First-principles data

compound	space group	system	method	calculated lowest direct bandgap [eV]
ScZrTaO$_{6}$	P4$_{2}$nm	under +0.75% shear between [001] and [110]	vdW-DF-cx	3.404